Task: estimate the r2SCAN result for BiMgO(AsO4) (space group P-1).
Answer: elastic stiffness constant C11 135 GPa, elastic stiffness constant C12 42.0 GPa, elastic stiffness constant C13 41.3 GPa, elastic stiffness constant C22 146 GPa, elastic stiffness constant C23 41.5 GPa and elastic stiffness constant C33 132 GPa

Task: estimate the r2SCAN result for Mg2HfSnO6 (space group R3).
Answer: elastic stiffness constant C11 316 GPa, elastic stiffness constant C12 123 GPa, elastic stiffness constant C13 105 GPa, elastic stiffness constant C33 283 GPa, elastic stiffness constant C44 104 GPa and elastic stiffness constant C14 3.1 GPa

Task: estimate the r2SCAN result for Sc6Rh5Zn (space group Immm).
Answer: elastic stiffness constant C11 204 GPa, elastic stiffness constant C12 106 GPa, elastic stiffness constant C13 93.7 GPa, elastic stiffness constant C22 202 GPa, elastic stiffness constant C23 102 GPa and elastic stiffness constant C33 208 GPa

Task: estimate the r2SCAN+rVV10 result for HfTiSe4 (space group P2/m).
Answer: elastic stiffness constant C44 49.1 GPa, elastic stiffness constant C55 12.4 GPa, elastic stiffness constant C66 12.3 GPa, elastic stiffness constant C15 -0.2 GPa, elastic stiffness constant C25 -3.6 GPa and elastic stiffness constant C35 3.4 GPa

Task: estimate the r2SCAN result for AgCu2PS4 (space group Pmn21).
Answer: elastic stiffness constant C44 23.6 GPa, elastic stiffness constant C55 28.5 GPa and elastic stiffness constant C66 23.2 GPa

Task: estimate the r2SCAN result for Ir3PtB3 (space group R-3).
Answer: elastic stiffness constant C11 353 GPa, elastic stiffness constant C12 231 GPa, elastic stiffness constant C13 196 GPa, elastic stiffness constant C33 229 GPa, elastic stiffness constant C44 128 GPa and elastic stiffness constant C14 3.4 GPa

Q: What does r2SCAN give for ScCu2Si2 (space group I4/mmm)?
A: The elastic stiffness constant C11 is 211 GPa, the elastic stiffness constant C12 is 74.8 GPa, the elastic stiffness constant C13 is 92.7 GPa, the elastic stiffness constant C33 is 249 GPa, the elastic stiffness constant C44 is 89.8 GPa and the elastic stiffness constant C66 is 62.6 GPa.

Task: estimate the r2SCAN+rVV10 result for C6H11N2O4P (space group P-1).
Answer: elastic stiffness constant C11 30.3 GPa, elastic stiffness constant C12 7.8 GPa, elastic stiffness constant C13 8.4 GPa, elastic stiffness constant C22 35.2 GPa, elastic stiffness constant C23 4.7 GPa and elastic stiffness constant C33 32.7 GPa

Task: estimate the r2SCAN result for AgAu5Sb6 (space group C2/m).
Answer: elastic stiffness constant C44 44.9 GPa, elastic stiffness constant C55 41.6 GPa, elastic stiffness constant C66 27.0 GPa, elastic stiffness constant C15 -21.9 GPa, elastic stiffness constant C25 27.7 GPa and elastic stiffness constant C35 2.9 GPa

Task: estimate the r2SCAN+U result for Cr2P4O13 (space group P21/c).
Answer: elastic stiffness constant C44 55.3 GPa, elastic stiffness constant C55 50.3 GPa, elastic stiffness constant C66 88.8 GPa, elastic stiffness constant C15 15.2 GPa, elastic stiffness constant C25 -1.8 GPa and elastic stiffness constant C35 8.1 GPa

Q: What does r2SCAN give for SrCa2Sc6O12 (space group P-3)?
A: The elastic stiffness constant C11 is 261 GPa, the elastic stiffness constant C12 is 104 GPa, the elastic stiffness constant C13 is 90.7 GPa, the elastic stiffness constant C33 is 342 GPa, the elastic stiffness constant C44 is 81.5 GPa and the elastic stiffness constant C14 is -0.7 GPa.

Q: What does r2SCAN give for Nb2RhIr3 (space group Cmmm)?
A: The elastic stiffness constant C11 is 436 GPa, the elastic stiffness constant C12 is 214 GPa, the elastic stiffness constant C13 is 232 GPa, the elastic stiffness constant C22 is 457 GPa, the elastic stiffness constant C23 is 203 GPa and the elastic stiffness constant C33 is 486 GPa.

Q: What does r2SCAN give for AgVOF4 (space group P21/c)?
A: The elastic stiffness constant C44 is 12.5 GPa, the elastic stiffness constant C55 is 8.2 GPa, the elastic stiffness constant C66 is 15.4 GPa, the elastic stiffness constant C15 is 5.4 GPa, the elastic stiffness constant C25 is 3.8 GPa and the elastic stiffness constant C35 is 3.2 GPa.

Q: What does r2SCAN+rVV10 give for defect chalcopyrite CdGa2Se4?
A: The elastic stiffness constant C16 is -1.2 GPa.

Q: What does r2SCAN give for Hf2Ni3Pt3 (space group Pmmm)?
A: The elastic stiffness constant C11 is 316 GPa, the elastic stiffness constant C12 is 166 GPa, the elastic stiffness constant C13 is 167 GPa, the elastic stiffness constant C22 is 346 GPa, the elastic stiffness constant C23 is 172 GPa and the elastic stiffness constant C33 is 343 GPa.

Q: What does r2SCAN+U give for Sr2Cu2FeAlO7 (space group Ima2)?
A: The elastic stiffness constant C44 is 53.2 GPa, the elastic stiffness constant C55 is 45.5 GPa and the elastic stiffness constant C66 is 45.0 GPa.